GaLa7O12 (space group P1, no. 1) by DFT (r2SCAN) (remark: doubtful: the cell and its end members may not have kept one structure) → energy relative to the composition-weighted average of La2O3 and Ga2O3 in their Pbcn forms 29.35 meV atom⁻¹